{"compound": "Sr3PtP2", "space_group": "Pnma", "method": "r2SCAN+rVV10", "unit cell volume (Z = 4) [Å³]": 624.2}
{"compound": "ThWB₄", "space_group": "Cmmm, no. 65", "method": "PBEsol", "unit-cell volume [Å³]": 267.2, "number of formula units Z": 4}
{"compound": "BaSe₃", "space_group": "Cmcm, no. 63", "method": "r2SCAN+rVV10", "cell volume V (Z = 4) [Å³]": 529.6, "volume per atom [Å³]": 33.10}
{"compound": "ScAu₄", "space_group": "I4/m, no. 87", "method": "SG4", "unit cell volume [Å³]": 171.8, "number of atoms in the cell": 10}